Simulation summary

Crystal	Space group	System	Method	Result
Bi2WO4(TeO3)2	C2/c, monoclinic	hole-type charge carriers	HSE06+SOC	Seebeck coefficient at 300 K (doping 1e+18 per cm³) 577 μV/K; Seebeck coefficient at 300 K (doping 1e+19 per cm³) 381 μV/K; Seebeck coefficient at 300 K (doping 1e+20 per cm³) 201 μV/K; Seebeck coefficient at 300 K (doping 1e+21 per cm³) 72 μV/K
MgHg5Se4Te2	P3m1	-	PET-MAD-S 1.6 (machine-learned potential)	lowest optical phonon at the zone centre (negative if imaginary) 13.44 cm⁻¹